Calculated properties

Q: What does r2SCAN meta-GGA give for Ni7PdSi8 (P-1) (at 600 K)?
A: The 50% quantile of the κ_L-weighted phonon frequency distribution for a 100 nm grain size is 73 1/cm and the 90% quantile of the κ_L-weighted phonon frequency distribution for a 100 nm grain size is 135 1/cm.

Task: estimate the r2SCAN meta-GGA result for chalcopyrite ZnSiAs2 (I-42d, #122) (-3.6% (110) biaxial strain, out-of-plane dimension fixed).
Answer: strain energy 36.41 meV/atom and average in-plane stress (σ_xx + σ_yy)/2 (tensile > 0) -8.024 GPa